hafnium(IV) selenide (HfSe2) (P-3m1), temperature: 600, bands: hse06, carriers: holes, doping: 19 by AMSET without the carriers' screening of phonons (r²SCAN's bands fitted to HSE06's, with spin-orbit coupling) -> μh (AMSET, 600 K) 20 cm²/(V s), AMSET hole mobility along the second-best axis at 600 K 14 cm²/(V s), fraction of hole scattering due to polar phonons in the pure crystal at 600 K 95 %, hole POP scattering rate at 600 K (undoped crystal) 196.3 per ps, μp from AMSET at 600 K and 10¹⁹ holes/cm³ 18 cm²/(V s), p-type conductivity at p = 10¹⁹ cm⁻³ and 600 K (AMSET) 29 S/cm
silver aluminum ditelluride (AgAlTe2) (I-42d), temperature: 600, bands: hse06, carriers: holes, doping: 19 by AMSET without the carriers' screening of phonons (r²SCAN's bands fitted to HSE06's, with spin-orbit coupling) -> μh (AMSET, 600 K) 39 cm²/(V s), AMSET hole mobility along the second-best axis at 600 K 36 cm²/(V s), fraction of hole scattering due to polar phonons in the pure crystal at 600 K 93 %, hole POP scattering rate at 600 K (undoped crystal) 72.4 per ps, μp from AMSET at 600 K and 10¹⁹ holes/cm³ 28 cm²/(V s), p-type conductivity at p = 10¹⁹ cm⁻³ and 600 K (AMSET) 45 S/cm